Simulation summary

InAl2Sb3 in I-4m2 was studied in PET-OMat-S (machine-learned potential), where its volume of the conventional unit cell equals 386.3 Å³ and its number of formula units Z equals 2.
Within PBE+U, orthorhombic magnesium manganese orthosilicate in No. 62 is found to have a volume of the conventional unit cell (Z = 4) of 319.8 Å³ and a volume per atom of 11.42 Å³.
trigonal CaBi2O6 in No. 162 was studied in PBEsol, where its volume of the conventional unit cell equals 132.3 Å³ and its number of atoms in the cell equals 9.
Au5Zn2 in C2/c was studied in r2SCAN, where its volume of the conventional unit cell (28 atoms) equals 464.7 Å³.
tetragonal AuSnBi in No. 107 was studied in rev-vdW-DF2, where its volume of the conventional unit cell equals 150.9 Å³ and its number of formula units Z equals 2.
tetragonal rutile vanadium(IV) oxide was studied in PBEsol, where its volume of the conventional unit cell (6 atoms) equals 57.76 Å³ and its volume per atom equals 9.626 Å³.
Within r2SCAN, triclinic RuP3 in No. 2 is found to have a volume of the conventional unit cell of 248.2 Å³ and a number of atoms in the cell of 16.
Within BEEF-vdW, orthorhombic InAlTe3 in No. 36 is found to have a volume of the conventional unit cell of 710.2 Å³ and a number of atoms in the cell of 20.
rhombohedral AlBNAs in No. 160 was studied in PET-OMat-S (machine-learned potential), where its volume of the conventional unit cell (hexagonal axes, Z = 3) equals 152.2 Å³.
Rh5Ga6 in Immm was studied in r2SCAN, where its volume of the conventional unit cell (22 atoms) equals 314.6 Å³ and its volume per atom equals 14.30 Å³.
Within MEAM (force field), rhombohedral NiCu in No. 166 is found to have a volume of the conventional unit cell (hexagonal axes) of 136.1 Å³, a number of atoms in the cell of 12 and a volume per atom of 11.34 Å³.
trigonal GaAlBP3 in No. 156 was studied in PET-MAD-S 1.6 (machine-learned potential), where its volume of the conventional unit cell equals 209.0 Å³ and its number of formula units Z equals 2.
orthorhombic RaMn2ThO6 in No. 26 was studied in r2SCAN, where its volume of the conventional unit cell equals 251.2 Å³ and its number of atoms in the cell equals 20.
FeCoNi in P3m1 was studied in PBEsol, where its volume of the conventional unit cell equals 31.83 Å³ and its number of atoms in the cell equals 3.
Within r²SCAN+U, tetragonal SrLa2Fe2O7 in No. 107 is found to have a volume of the conventional unit cell (Z = 2) of 311.0 Å³.
tetragonal BaCu2P4 in No. 139 was studied in r2SCAN, where its volume of the conventional unit cell (14 atoms) equals 265.4 Å³ and its volume per atom equals 18.96 Å³.
Within r2SCAN, monoclinic Sn5Se7 in No. 11 is found to have a volume of the conventional unit cell of 789.1 Å³ and a number of formula units Z of 2.
hexagonal CaAu3Zn3 in No. 176 was studied in SevenNet-0 (machine-learned potential), where its volume of the conventional unit cell equals 265.9 Å³ and its number of formula units Z equals 2.
Within PBEsol, monoclinic Fe2CoSi in No. 12 (remark: doubtful: it relaxed to a cell whose proportions differ from the given one's by over 8%) is found to have a volume of the conventional unit cell (Z = 2) of 85.63 Å³.
cubic Hf4P in No. 221 was studied in PBEsol, where its volume of the conventional unit cell (5 atoms) equals 110.1 Å³ and its volume per atom equals 22.01 Å³.
trigonal Mg2Hg2Se3Te in No. 156 was studied in PBE, where its volume of the conventional unit cell equals 244.2 Å³ and its number of formula units Z equals 1.
Within PET-OMat-S (machine-learned potential), rhombohedral PbBi2SnO6 in No. 146 is found to have a volume of the conventional unit cell (hexagonal axes, 30 atoms) of 489.9 Å³ and a volume per atom of 16.33 Å³.
NaLiTaNbO6 in R3 was studied in SevenNet-0 (machine-learned potential), where its volume of the conventional unit cell (hexagonal axes, 30 atoms) equals 355.3 Å³.
tetragonal SrMo2Si2C in No. 123 was studied in r²SCAN+SOC, where its volume of the conventional unit cell equals 99.30 Å³ and its number of formula units Z equals 1.